Computed values

## Ni₂CuIn₄ (space group R3̄m, rhombohedral)
DFT-HSE06 results
volume of the conventional unit cell (hexagonal axes, 21 atoms): 397.5 Å³
volume per atom: 18.93 Å³

## GaAlO₂ (space group R3̄m, rhombohedral)
rev-vdW-DF2 results
volume of the conventional unit cell (hexagonal axes): 127.7 Å³
number of formula units Z: 3
volume per atom: 10.64 Å³